At the r2SCAN level, Ir2MnAl [I4/mmm] shows a magnetisation μ_0M computed with the r²SCAN functional of 0.86 T, a self-consistent r2SCAN anisotropy field of -7.1 T, an upper bound on (BH)_max from self-consistent r2SCAN of 0 kJ/m³ and a dimensionless magnetic hardness calculated self-consistently with r²SCAN of 0.00. At the r2SCAN level, inverse trirutile Cr$_{2}$WO$_{6}$ [P4$_{2}$/mnm, no. 136] shows a magnetisation μ_0M computed with the r²SCAN functional of 0.00 T.